Computed values

CuNiWO4 (space group Cmcm) by PBE+U => unit cell volume 333.8 Å³, number of formula units Z 4
MoFeSi (space group Ama2) by r2SCAN meta-GGA => cell volume V 295.7 Å³, number of atoms in the cell 24
Cs2NaBiCl6 (space group Fm-3m) by r²SCAN+rVV10 => conventional cell volume 1248 Å³, number of formula units Z 4, volume per atom 31.20 Å³
Ir2AgZn4 (space group Cmmm) by r²SCAN+SOC => volume of the conventional unit cell (14 atoms) 213.9 Å³
Au2Ga2Sn (space group P6_3/mmc) by OFR2 => unit-cell volume 199.9 Å³, number of atoms in the cell 10, volume per atom 19.99 Å³
ordered Sn0.75Si0.25O2 (space group Immm) by DFT (PBEsol) => volume of the unit cell 265.9 Å³, number of atoms in the cell 24, volume per atom 11.08 Å³
SrRu2Ge2 (space group I4/mmm) by DFT (PBE) => volume of the unit cell 196.2 Å³, number of formula units Z 2
cubic HgTe (space group F-43m) by DFT (PBEsol) => unit cell volume 276.8 Å³, number of formula units Z 4, volume per atom 34.60 Å³
Rb2CuVS4 (space group Fddd) by HSE06 hybrid DFT => volume of the conventional unit cell 1764 Å³, number of atoms in the cell 64
Ta2ReP (space group I-42m) by r²SCAN+rVV10 => conventional cell volume 486.7 Å³, number of formula units Z 8
L10 TiAl by DFT (PBE) => volume of the unit cell (Z = 1) 32.42 Å³, volume per atom 16.21 Å³
SrZn2Al2 (space group I4/mmm) by r2SCAN meta-GGA => cell volume V (10 atoms) 203.3 Å³
Ca3Ga2N4 (space group I4_1/acd) by r2SCAN meta-GGA => unit cell volume (144 atoms) 1984 Å³
CuAlSn2O6 (space group R3) by DFT (PBEsol) => unit cell volume (hexagonal axes, 30 atoms) 328.0 Å³
LiYRhSb (space group F-43m) by r2SCAN meta-GGA => unit cell volume (16 atoms) 290.4 Å³, volume per atom 18.15 Å³
Ag7Ga (space group Pmmm) by GFN1-xTB (tight binding) => volume of the conventional unit cell (Z = 1) 149.7 Å³
Zr3Ti3CN2 (space group P31m) by r²SCAN+D3(BJ)-ATM => unit-cell volume (Z = 1) 130.9 Å³, volume per atom 14.54 Å³
Li2YAlGe2 (space group Pmc2_1) by r2SCAN meta-GGA => unit cell volume (Z = 2) 233.0 Å³
ZrSnO4 (space group P2/c) by r2SCAN meta-GGA => cell volume 146.5 Å³, number of atoms in the cell 12, volume per atom 12.21 Å³
MnBC (space group P-6m2) by DFT (PBE) => conventional cell volume (3 atoms) 24.69 Å³, volume per atom 8.230 Å³
BiI (space group P63/mmc) by DFT-LDA => unit cell volume 179.2 Å³, number of formula units Z 2
Ge4TeSeS4 (space group P1) by N12 (remark: doubtful: it relaxed to a cell whose proportions differ from the given one's by over 8%) => cell volume V (10 atoms) 347.4 Å³, volume per atom 34.74 Å³
GaBN2 (space group R3m) by SCAN => unit cell volume (hexagonal axes, 12 atoms) 103.2 Å³
Sr3Hf2PbO9 (space group P-3m1) by revPBE => conventional cell volume (Z = 1) 226.4 Å³
CuCdAlTe3 (space group Cm) by r²SCAN+rVV10 => conventional cell volume (Z = 2) 352.7 Å³
BaSnTi2O6 (space group Amm2) by r2SCAN meta-GGA => volume of the unit cell 257.9 Å³, number of formula units Z 2, volume per atom 12.90 Å³
In3GaBi4 (space group I-42m) by SOGGA11 => conventional cell volume 587.0 Å³, number of formula units Z 2, volume per atom 36.69 Å³
SrAgTeF (space group P4/nmm) by r2SCAN meta-GGA => cell volume (8 atoms) 182.0 Å³, volume per atom 22.75 Å³
PtSn (space group Pm-3m) by r²SCAN+rVV10 => unit-cell volume (Z = 1) 36.88 Å³
Hf4AuN2S (space group P-6m2) by r2SCAN meta-GGA => unit cell volume 120.5 Å³, number of formula units Z 1
Fe2Co7Al3 (space group Immm) by EAM (force field) => volume of the conventional unit cell (Z = 2) 290.6 Å³
MgCd3Se3Te (space group Pmm2) by DFT (PBEsol) => unit-cell volume 185.4 Å³, number of formula units Z 1